CeEuAl3O7 (Cmm2)
functional: r2SCAN+U
magnetization: 0.58 T

Ca2MnTe3 (Cmcm)
functional: r2SCAN+rVV10
manganese 3d occupation number per atom: 5.5
occupied Mn 3d band center relative to the valence band maximum: -2.86 eV
tellurium 5s occupation number per atom: 1.9
occupied Te 5s band center relative to the valence band maximum: -10.36 eV
tellurium 5p occupation number per atom: 5.2
occupied Te 5p band center relative to the valence band maximum: -1.87 eV